Simulation summary

spinel CdAl₂Se₄ by PET-MAD-S 1.6 (machine-learned potential) → unit-cell volume (Z = 8) 1280 Å³
LiBeSb in No. 216 by HSE → cell volume 200.5 Å³, number of formula units Z 4
Co₂PdNi₃As₃ in No. 38 by TM → unit-cell volume (18 atoms) 220.4 Å³
K₂AlInO₄ in No. 10 by r²SCAN → unit cell volume 103.0 Å³, number of formula units Z 1
CaMnOSe in No. 62 by r²SCAN → volume of the conventional unit cell (Z = 4) 312.5 Å³
kagome Fe₃Sn₂ by r²SCAN → unit cell volume (hexagonal axes) 492.6 Å³, number of atoms in the cell 30
Pt₆CuAgZn in No. 42 by GGA-PBEsol → unit-cell volume (36 atoms) 524.9 Å³, volume per atom 14.58 Å³
Pt3Ag2 in C2/m by r²SCAN → volume of the conventional unit cell 158.6 Å³, number of atoms in the cell 10